* MgNi₂F₆ in P4₂/mnm, No. 136, temperature: 300, grain: 20, mass of: Mg, mass: 58.7: Boltzmann equation in r²SCAN+U, with Mg's mass set to 58.7 mean fractional linewidth ⟨Γ/ω⟩ at T = 300 K from the phonon BTE (r2SCAN+U, one element assigned a different mass) 1.36 %, interband tunnelling share of the lattice thermal conductivity at 300 K (Boltzmann equation, r²SCAN+U, modified mass for one element) 4.24 %, ratio of four-phonon to total scattering for heat-transporting modes at T = 300 K in an r2SCAN+U BTE calculation with the mass of one atomic species altered 7.7 %, mean free path Λ50 at which the normalised cumulative κ_lat reaches 0.5 (r²SCAN+U BTE, one element's mass modified, T = 300 K) 25.0 nm
* double perovskite Ba₂NiMoO₆ in Fm-3m, No. 225, temperature: 300, mass of: Ba, mass: 87.6: Boltzmann equation in r²SCAN+U, with Ba's mass set to 87.6 mean fractional linewidth ⟨Γ/ω⟩ at T = 300 K from the phonon BTE (r2SCAN+U, one element assigned a different mass) 1.40 %, interband tunnelling share of the lattice thermal conductivity at 300 K (Boltzmann equation, r²SCAN+U, modified mass for one element) 4.00 %, ratio of four-phonon to total scattering for heat-transporting modes at T = 300 K in an r2SCAN+U BTE calculation with the mass of one atomic species altered 8.0 %, mean free path Λ50 at which the normalised cumulative κ_lat reaches 0.5 (r²SCAN+U BTE, one element's mass modified, T = 300 K) 29.1 nm